First-principles data

Formula  Space group  Case  Method  Strain component in the direction normal to (001) [%]
Al3P2Sb  I-4m2  +2% biaxial strain in the (001) plane  DFT-r2SCAN  -2.016
Cu2MnGeS4  I-42m  +1% biaxial strain in the (001) plane  DFT-r2SCAN  -1.293